Calculated properties

Task: estimate the DFT-r2SCAN result for TiTe3O8 (Ia-3).
Answer: rms displacement along one axis at 298 K (Ti) 0.077 Å, rms displacement along one axis at 298 K (Te) 0.089 Å and rms displacement along one axis at 298 K (O) 0.104 Å

Q: What does r²SCAN + spin-orbit coupling give for tetragonal Cr3 Rh4 V1 (I4/mmm)?
A: The orbital moments (spins along c, V) is -0.013 μB and the orbital moments (spins along a, V) is -0.015 μB.

Q: What does DFT-r2SCAN give for tetragonal Ni1 Ru1 Zr2 (P4/mmm)?
A: The interband ε2 (3 eV) is 15 and the interband ε2 (5 eV) is 13.

Q: What does r²SCAN+rVV10 give for trigonal Cd1 Cl6 La1 Rb1 (P-31c)?
A: The mean Bader basin volume (Rb) is 29.1 Å³, the mean Bader basin volume (La) is 21.0 Å³, the mean Bader basin volume (Cd) is 15.9 Å³ and the mean Bader basin volume (Cl) is 36.2 Å³.

Q: What does LDA (VWN) give for trigonal Cd1 S4 Te2 Zn5 (P3m1) (remark: doubtful: the gap is so narrow that the bands may be crossed or inverted)?
A: The calculated smallest direct gap is 0.030 eV.

Q: What does DFT-r2SCAN give for monoclinic Ag1 Au2 N1 Sr6 (P21/c)?
A: The calculated band gap is 0.00 eV.

Q: What does DFT-r2SCAN give for hexagonal Be1 In1 La3 S7 (P63)?
A: The rms displacement along one axis at 298 K (La) is 0.098 Å, the rms displacement along one axis at 298 K (Be) is 0.104 Å, the rms displacement along one axis at 298 K (In) is 0.090 Å and the rms displacement along one axis at 298 K (S) is 0.097 Å.

Task: estimate the MACE-MPA-0+D3(BJ) (machine-learned potential) result for Mg2Si2GeO8 (C2).
Answer: lowest optical phonon at the zone centre (negative if imaginary) 191.5 cm⁻¹

Q: What does r²SCAN+rVV10 give for monoclinic I6 In3 K2 Li1 (C2/m)?
A: The band centre from the valence band top (filled shells, I 5p) is -2.06 eV.

Task: estimate the r²SCAN + spin-orbit coupling result for Ga3AlP4 (P-43m).
Answer: undoped conductivity over relaxation time (900 K) 0.00015 ×10¹⁸ per Ω m s

Q: What does DFT-r2SCAN give for tetragonal Ca2 Ru2 Si1 Sn1 (P4mm)?
A: The resistivity times mean free path along worst axis is 87.0 ×10⁻¹⁶ Ω m².

Task: estimate the r²SCAN + spin-orbit coupling result for conduction electrons in orthorhombic Mg2 O1 S1 (Pmmn).
Answer: highest power factor over relaxation time (with a coefficient of at least 100 microvolt per K, 300 K) 4.4 ×10¹⁰ W/(m K² s), highest power factor over relaxation time (with a coefficient of at least 100 microvolt per K, 600 K) 17 ×10¹⁰ W/(m K² s) and highest power factor over relaxation time (with a coefficient of at least 100 microvolt per K, 900 K) 35 ×10¹⁰ W/(m K² s)

Task: estimate the DFT-r2SCAN result for NaScP2S6 (Fdd2).
Answer: electron mass (along c) 1.6 m_e, electron mass (along a) 3.8 m_e and electron mass (along b) 18 m_e

Task: estimate the DFT-r2SCAN result for Mg2AuAl3 (P63/mmc).
Answer: shear modulus 44.7 GPa, Young's modulus 114 GPa, Poisson ratio 0.28, density 5.11 g/cm³, hydrostatic bulk modulus 86.5 GPa and universal anisotropy index 0.13

Q: What does r²SCAN+rVV10 give for hexagonal Ba4 Cu1 Pd2 Zn1 (P-6m2)?
A: The bulk modulus is 19 GPa.

Task: estimate the r²SCAN+rVV10 result for hexagonal Cl1 Gd1 H1 I1 (P63mc).
Answer: Curie Weiss temperature -17 K

Task: estimate the DFT-r2SCAN result for monoclinic Mo2 Ta8 W1 (C2/m).
Answer: electrons per atom (filled shells, Ta 5d) 4.0, band centre from the Fermi level (filled shells, Ta 5d) -1.94 eV, electrons per atom (filled shells, W 5d) 5.0, band centre from the Fermi level (filled shells, W 5d) -1.96 eV, electrons per atom (filled shells, Mo 4d) 5.4 and band centre from the Fermi level (filled shells, Mo 4d) -1.95 eV

Q: What does r²SCAN+U give for tetragonal F6 K2 Mg1 Mn1 (P4/mmm)?
A: The formation energy is -3.31 eV per atom.

Q: What does DFT-r2SCAN give for tetragonal Co1 Mn2 Si1 (P4/nmm)?
A: The magnetisation μ0M in r2SCAN is 0.30 T.

Q: What does r²SCAN+rVV10 give for a neutral missing silver atom in orthorhombic Ag1 In1 Se1 Te1 (I212121) (Ag-rich chemical potentials)?
A: The formation energy is 0.52 eV.

Q: What does r²SCAN+rVV10 give for hexagonal Fr1 I3 Mg1 (P63/mmc)?
A: The volume is 40.7 Å³ per atom.

Q: What does r²SCAN+rVV10 give for orthorhombic O1 P3 Sr3 Ta1 (Pnma)?
A: The rms displacement at 298 K (P, a) is 0.101 Å, the rms displacement at 298 K (P, b) is 0.097 Å, the rms displacement at 298 K (P, c) is 0.101 Å, the rms displacement at 298 K (O, a) is 0.085 Å, the rms displacement at 298 K (O, b) is 0.094 Å and the rms displacement at 298 K (O, c) is 0.099 Å.

Task: estimate the DFT-r2SCAN result for rhombohedral Ba3 O9 Tm4 (R32).
Answer: rms displacement along one axis at 0 K (Ba) 0.044 Å, rms displacement along one axis at 0 K (Tm) 0.029 Å and rms displacement along one axis at 0 K (O) 0.064 Å

Q: What does DFT-r2SCAN give for monoclinic H8 Pu2 Sr1 (C2/m)?
A: The electrons per atom (filled shells, Pu 6d) is 2.2, the band centre from the valence band top (filled shells, Pu 6d) is -3.74 eV, the electrons per atom (filled shells, Pu 5f) is 5.3, the band centre from the valence band top (filled shells, Pu 5f) is -0.77 eV, the electrons per atom (filled shells, H 1s) is 1.1 and the band centre from the valence band top (filled shells, H 1s) is -3.61 eV.